Calculated properties

Compound; Symmetry; Method; Random-phase approximation (RPA) correction to the energy of formation [eV atom⁻¹]
palladium hydride; Fm-3m; derived from r2SCAN and from the RPA on formation and cohesion (on PBE's orbitals); 0.06